{"compound": "InNbMo2S6", "space_group": "P-62m", "method": "HSE06", "computed band gap [eV]": 0.93}